DFT results

Crystal  Symmetry  Theory  Remark  Lattice thermal conductivity anisotropy κ_max/κ_min at 300 K (r2SCAN+U, BTE)  Smallest principal value of the lattice thermal conductivity tensor at 300 K from the Boltzmann transport equation with r²SCAN+U [W/(m·K)]  Average lattice thermal conductivity at 300 K from the Boltzmann transport equation with r2SCAN+U [W/(m·K)]  r2SCAN+U direction-averaged lattice thermal conductivity κL for 20 nm grains at 300 K [W/(m·K)]
MoTaCa2O6  #11  Boltzmann equation in r2SCAN+U  without scattering by spins  1.06  5.21  5.35  2.73